Calculations on orthorhombic AlBAsSb (Pmm2, orthorhombic) with r2SCAN yield a volume of the conventional unit cell (4 atoms) of 83.34 Å³.